Au2Zn3Sn2 (P63/mmc) by DFT-r2SCAN -> L* value 88, CIELAB red-green coordinate a* -1, b* value 0.00, chroma (C*ab) 2
Hf2PtAl2 (#127) by DFT-r2SCAN -> L* value 76, CIELAB red-green coordinate a* 1, b* value -1, chroma (C*ab) 1
LiFeP (#129) by DFT-r2SCAN -> L* value 73, CIELAB red-green coordinate a* -1, b* value 0.00, chroma (C*ab) 1
CaAu3Zn2 (#63) by DFT-r2SCAN -> L* value 87, CIELAB red-green coordinate a* -3, b* value 6, chroma (C*ab) 6
Nb12InSb3 (#47) by DFT-r2SCAN -> L* value 80, CIELAB red-green coordinate a* 0.00, b* value 0.00, chroma (C*ab) 0.00
Sn2PSe (#166) by DFT-r2SCAN -> L* value 86, CIELAB red-green coordinate a* -5, b* value 1, chroma (C*ab) 5
La4C2S (#166) by r2SCAN+rVV10 -> L* value 71, CIELAB red-green coordinate a* -8, b* value 11, chroma (C*ab) 13
Ca2TiPt3Ge4 (#115) by DFT-r2SCAN -> L* value 80, CIELAB red-green coordinate a* -3, b* value 9, chroma (C*ab) 10